Computed values

Cs4VS4 (space group P42/nmc); r²SCAN+rVV10; quadrupole coupling size (V) 8.11 MHz; highest NQR line (V) 1.74 MHz; field gradient Vzz (S) 2.22 ×10²¹ V/m²; field gradient's asymmetry (S) 0.78; quadrupole coupling size (S) 3.72 MHz; highest NQR line (S) 2.04 MHz
CaTa2O3(PO4)2 (space group C2/c); r2SCAN meta-GGA; quadrupole coupling size (Ta) 824 MHz; highest NQR line (Ta) 165 MHz; field gradient Vzz (P) -2.24 ×10²¹ V/m²; field gradient's asymmetry (P) 0.36
C11H19Cl2NO3RuS2 (space group #2); r²SCAN+rVV10; quadrupole coupling size (Ru) 71.4 MHz; highest NQR line (Ru) 19.1 MHz
Sr5Ca2Mg (space group #55); r2SCAN meta-GGA; quadrupole coupling size (Mg) 2.73 MHz; highest NQR line (Mg) 0.806 MHz
K3CaCr2Cl9 (space group P-3m1); r²SCAN+U+rVV10; quadrupole coupling size (Cr) 0.248 MHz; highest NQR line (Cr) 0.124 MHz
BaMg3Zn (space group P21/m); r2SCAN meta-GGA; quadrupole coupling size (Zn) 7.74 MHz; highest NQR line (Zn) 2.31 MHz
BaSr2Hf2O7 (space group #139); r2SCAN meta-GGA; quadrupole coupling size (Sr) 58.9 MHz; highest NQR line (Sr) 9.81 MHz; field gradient Vzz (Hf) 0.26 ×10²¹ V/m²; field gradient's asymmetry (Hf) 0.00; quadrupole coupling size (Hf) 21.4 MHz; highest NQR line (Hf) 4.58 MHz
SrLaIn2 (space group #47); r2SCAN meta-GGA; quadrupole coupling size (La) 34.4 MHz; highest NQR line (La) 6.64 MHz; field gradient Vzz (In) -14.6 ×10²¹ V/m²; field gradient's asymmetry (In) 0.07; quadrupole coupling size (In) 272 MHz; highest NQR line (In) 45.4 MHz
Ba2Ca2Bi2S (space group #139); r²SCAN+rVV10; quadrupole coupling size (Ca) 4.89 MHz; highest NQR line (Ca) 1.05 MHz; field gradient Vzz (Bi) -7.46 ×10²¹ V/m²; field gradient's asymmetry (Bi) 0.00; quadrupole coupling size (Bi) 76.1 MHz; highest NQR line (Bi) 12.7 MHz
C32H20Cl4Cu2N2O8 (space group #12); r²SCAN+rVV10; quadrupole coupling size (Cu) 95.1 MHz; highest NQR line (Cu) 47.6 MHz
CaPdGa (space group Pnma); r2SCAN meta-GGA; quadrupole coupling size (Pd) 98.5 MHz; highest NQR line (Pd) 29.6 MHz; field gradient Vzz (Ga) 2.86 ×10²¹ V/m²; field gradient's asymmetry (Ga) 0.75; quadrupole coupling size (Ga) 11.8 MHz; highest NQR line (Ga) 6.45 MHz
HfTiFe2Ir2Al2 (space group #115); r2SCAN meta-GGA; quadrupole coupling size (Ti) 0.280 MHz; highest NQR line (Ti) 0.060 MHz; field gradient Vzz (Fe) -0.24 ×10²¹ V/m²; field gradient's asymmetry (Fe) 0.40